First-principles data

Cu8Pt(BC4N4)7(CN)4 (space group P-42m) | r2SCAN | cell volume V 1267 Å³ | number of atoms in the cell 80
Ag2CuAlSe4 (space group I-4) | PET-MAD-S 1.6 (machine-learned potential) | cell volume V 381.5 Å³ | number of atoms in the cell 16
NaPdAg6 (space group Fm-3m) | PBE | cell volume V 571.8 Å³ | number of formula units Z 4 | volume per atom 17.87 Å³
CoCu (space group P-6m2) | PET-OMat-S (machine-learned potential) | cell volume V 22.69 Å³ | number of atoms in the cell 2
CdGaSbTe (space group Pmn21) | r2SCAN | cell volume V (Z = 2) 254.6 Å³
Ca2HgCdMo4O16 (space group P-4) | r2SCAN+rVV10 | cell volume V 303.1 Å³ | number of formula units Z 1 | volume per atom 12.63 Å³
zinc-blende indium monoantimonide | r2SCAN | cell volume V 281.9 Å³ | number of formula units Z 4 | volume per atom 35.24 Å³
ZnHg5S2Te4 (space group P3m1) | Stillinger-Weber (force field) | cell volume V 355.8 Å³ | number of atoms in the cell 12
Sr2ZnPAs (space group Cmc21) | r2SCAN+D4 | cell volume V (20 atoms) 519.8 Å³
MoIr2Si2 (space group P-3m1) | r2SCAN+rVV10 | cell volume V 73.46 Å³ | number of atoms in the cell 5
CaZr2Ir2 (space group I4/mmm) | rev-vdW-DF2 | cell volume V (Z = 2) 222.9 Å³
C6H16Cu2N2O12 (space group P-1) | MACE-MPA-0+D3(BJ) (machine-learned potential) | cell volume V 365.1 Å³ | number of formula units Z 1